Calculated properties

CdLi₃ in Fm3̄m was studied in LDA (remark: doubtful: the k-mesh, or the interpolation on it, may be too coarse), where its DOS near EF (about ±0.2 eV) equals 0.445 states/eV per atom and its ⟨vF⟩ equals 7.779 10⁵ m/s.
AsIn₂N in P4̄m2 was studied in PBEsol, where its atomic volume equals 21.1 Å3/atom.
Li₅Mg₂P₃ in P3̄m1 was studied in LAK, where its net magnetic moment μ equals 0.00 μB/atom.
GaNOZn in Pmn2₁ was studied in HSE06, where its theoretical Eg^dir equals 2.63 eV.
BaP₄S in P2₁/m was studied in time-dependent LDA, where its energy of the dominant peak in the electron energy-loss spectrum from time-dependent DFT equals 19.6 eV.
Rb4MnTeCl4 in Cm was studied in r²SCAN+rVV10, where its theoretical band gap equals 1.66 eV.
HP-bismuth trioxide in P31c was studied in HSE06, where its theoretical band gap equals 2.63 eV. Experimentally, Bi2O3 (P21/c) has a band gap of 2.8 eV (approximate).
An atomically thin sheet of CdO₄Pb₃ in P4mm (thickness of 2 layers) was studied in PET-MAD-S 1.6+D3(BJ) (machine-learned potential), where its cleavage energy Ecl equals 0.44 J/m^2.